At the DFT-r2SCAN level, rocksalt BP shows a volume of the unit cell (8 atoms) of 80.72 Å³. According to DFT-PBEsol, the iridium fluoride IrF₄ (space group Fdd2, no. 43) has a volume of the conventional unit cell (40 atoms) of 518.3 Å³. At the DFT-PBEsol level, LaCo12 (space group I4/mmm) shows a conventional cell volume of 312.2 Å³ and a number of atoms in the cell of 26. At the DFT-r2SCAN level, intermetallic CrFeCo₆ (space group P6̄m2, no. 187) shows a conventional cell volume of 88.32 Å³, a number of atoms in the cell of 8 and a volume per atom of 11.04 Å³. At the PET-MAD-S 1.6 (machine-learned potential) level, Lu3O4At (space group P4/mmm) shows a conventional cell volume (Z = 1) of 138.2 Å³. At the r²SCAN+D3(BJ) level, Sn₃GeS₄Se₄ (space group Pm, no. 6) shows a unit cell volume of 286.6 Å³ and a number of formula units Z of 1. According to DFT-PBEsol, the tantalum titanium carbide TaTi₄C₅ (space group R3̄m, no. 166) has a unit-cell volume (hexagonal axes) of 304.2 Å³, a number of atoms in the cell of 30 and a volume per atom of 10.14 Å³. At the r²SCAN+rVV10 level, TlAgZrTe3 (space group P21/m) shows a cell volume of 358.1 Å³, a number of atoms in the cell of 12 and a volume per atom of 29.84 Å³. At the DFT-r2SCAN level, intermetallic Hf₃Fe₂Co₇ (space group R3̄m, no. 166) shows a unit cell volume (hexagonal axes, 36 atoms) of 478.1 Å³. According to PBE0, Pb4SSe2Te (space group R3m) has a volume of the unit cell (hexagonal axes) of 717.3 Å³, a number of formula units Z of 3 and a volume per atom of 29.89 Å³. According to rVV10, the indium tin sulfide InSnS₃ (space group P3̄1m, no. 162) has a cell volume V (10 atoms) of 253.8 Å³. At the r²SCAN+rVV10 level, BN (space group P6̄m2, no. 187) shows a unit-cell volume of 34.96 Å³, a number of formula units Z of 2 and a volume per atom of 8.741 Å³. At the r²SCAN+rVV10 level, TlCuPaSe4 (space group P21/m) shows a unit cell volume of 345.8 Å³, a number of atoms in the cell of 14 and a volume per atom of 24.70 Å³. According to DFT-PBEsol, Ba3SrO4 (space group Pm-3m) has a volume of the unit cell of 158.6 Å³ and a number of formula units Z of 1. At the r²SCAN+U level, NiOsO₄H (space group Cc, no. 9) shows a conventional cell volume of 260.4 Å³, a number of formula units Z of 4 and a volume per atom of 9.300 Å³. According to r²SCAN+D4, Mo₂TeSe₃ (space group Cmce, no. 64) has a unit cell volume of 1079 Å³ and a number of formula units Z of 8.